Simulation summary

WZ InAs by CHGNet 0.3.0 (machine-learned potential) => cell volume 118.9 Å³, number of atoms in the cell 4
rock-salt MgS by DFT (PBE) => cell volume 142.5 Å³, number of atoms in the cell 8
Sn₂Au₄Eu in I4/mcm, tetragonal by PBE+U => cell volume 664.2 Å³, number of formula units Z 4, volume per atom 23.72 Å³
YLaRb₂Te₄ in P2/m, monoclinic by SevenNet-0 (machine-learned potential) => cell volume (Z = 1) 319.7 Å³
quaternary Heusler SnNiCoMn in F4̄3m, cubic by MACE-MPA-0 (machine-learned potential) => cell volume (16 atoms) 219.9 Å³, volume per atom 13.75 Å³
1T-HfSe₂ by CHGNet 0.3.0+D3(BJ) (machine-learned potential) => cell volume (Z = 1) 71.64 Å³
Al₄Cu₃Co₂ in Pmmm, orthorhombic by DFT (PBEsol) => cell volume 131.6 Å³, number of atoms in the cell 9
Ac₂ZnO₄ in I4/mmm, tetragonal by DFT (PBEsol) => cell volume 204.4 Å³, number of formula units Z 2, volume per atom 14.60 Å³
CrMoRu₂N₄ in P6̄m2, hexagonal by DFT (r2SCAN) => cell volume 75.10 Å³, number of formula units Z 1
CaCu5-type Ni₅La in P6/mmm, hexagonal by MACE-MPA-0 (machine-learned potential) => cell volume (Z = 1) 86.27 Å³
BiPbIn in Pnma, orthorhombic by DFT (r2SCAN) => cell volume 365.2 Å³, number of formula units Z 4
C14 Be₂Mo in P6₃/mmc, hexagonal by DFT (r2SCAN) => cell volume (Z = 4) 124.3 Å³, volume per atom 10.36 Å³